Calculated properties

formula & symmetry & method & result \\
\hline
Sn$_{2}$TaO$_{6}$ & P-31c, trigonal & r²SCAN+rVV10 & unit cell volume 225.4 Å³; number of atoms in the cell 18 \\
Ba$_{3}$CeHf$_{2}$O$_{9}$ & P-3m1, trigonal & r2SCAN & unit cell volume 232.8 Å³; number of atoms in the cell 15 \\
Cu & Fm-3m & PBE & volume of the unit cell 47.59 Å³; number of atoms in the cell 4 \\
SrPbZr$_{2}$O$_{6}$ & Pmm2, orthorhombic & PBEsol & volume of the unit cell (Z = 1) 142.8 Å³; volume per atom 14.28 Å³ \\
Ba$_{2}$CuO$_{3}$ & Immm, orthorhombic & MACE-MPA-0 (machine-learned potential) & cell volume (Z = 2) 210.2 Å³; volume per atom 17.52 Å³ \\
CaRu$_{2}$GeAs & I4mm, tetragonal & HSE06 & cell volume 178.0 Å³; number of atoms in the cell 10 \\
C15 CaPd$_{2}$ & - & PBE & conventional cell volume 463.7 Å³; number of formula units Z 8 \\
K$_{2}$EuSiSe$_{5}$ & P2$_{1}$/c, monoclinic & BEEF-vdW & volume of the unit cell (36 atoms) 1088 Å³ \\